DFT results

* ScTiTaO6 (space group P4_2nm, no. 102), electrons in the conduction band: r²SCAN with spin–orbit coupling S at carrier concentration 1e+18 cm⁻³ and T = 300 K -691 μV/K, S at carrier concentration 1e+19 cm⁻³ and T = 300 K -493 μV/K, S at carrier concentration 1e+20 cm⁻³ and T = 300 K -297 μV/K, S at carrier concentration 1e+21 cm⁻³ and T = 300 K -115 μV/K
* MnP4 (space group Cc, no. 9), free holes: r²SCAN with spin–orbit coupling (remark: The undoped crystal's own electrons and holes change the coefficient by 10 μV/K or more up to 10¹⁸ per cm³ at 600 K and up to 10¹⁹ at 900 K, and the second set's often at heavier doping and lower temperature too. Those values hang on the gap, and on giving electrons and holes the same relaxation time. r2SCAN usually makes a gap too narrow. HSE06 gives these bands a gap of 1.70 eV) S at carrier concentration 1e+18 cm⁻³ and T = 300 K 558 μV/K, S at carrier concentration 1e+19 cm⁻³ and T = 300 K 360 μV/K, S at carrier concentration 1e+20 cm⁻³ and T = 300 K 174 μV/K, S at carrier concentration 1e+21 cm⁻³ and T = 300 K 63 μV/K